Computed values

[an optimally tuned hybrid (PBE-based)] TlAg6Cu6Al11S24 in C2: tuned short-range Fock exchange fraction α = 25.2 %, mean-square spread of the Wannier orbital chosen for optimal tuning = 5.71 Å²